DFT results

Task: estimate the r²SCAN result for orthorhombic La6IrGa2 (Amm2).
Answer: plasma frequency 2.15 eV, rms Fermi velocity 2.63 ×10⁵ m/s, resistivity times mean free path 30.3 ×10⁻¹⁶ Ω m², lowest plasma frequency 1.89 eV, highest plasma frequency 2.32 eV and resistivity times mean free path along best axis 26.9 ×10⁻¹⁶ Ω m²

Task: estimate the r²SCAN result for rhombohedral CaRh3Ge7 (R-3c).
Answer: plasma frequency 2.71 eV, rms Fermi velocity 4.24 ×10⁵ m/s, resistivity times mean free path 30.9 ×10⁻¹⁶ Ω m², lowest plasma frequency 2.00 eV, highest plasma frequency 3.00 eV and resistivity times mean free path along best axis 25.8 ×10⁻¹⁶ Ω m²